DFT results

monoclinic KAlP4O12 (C2/m, #12), absolute temperature 300 K
functional: r²SCAN
cubic anharmonic force as a percentage of the harmonic force at classical thermal displacements: 12

orthorhombic MgB2C2 (Pnnm, #58)
functional: r²SCAN
calculated E_g^dir: 2.41 eV